Simulation summary

r²SCAN+rVV10 gives Ca(SCN)2·4H2O [P3221] a constant-volume heat capacity at 50 K of 63 J/(mol K), a constant-volume heat capacity at 100 K of 137 J/(mol K), a constant-volume heat capacity at 200 K of 230 J/(mol K), a constant-volume heat capacity at 298 K of 281 J/(mol K), a constant-volume heat capacity at 600 K of 348 J/(mol K) and a constant-volume heat capacity at 1000 K of 388 J/(mol K).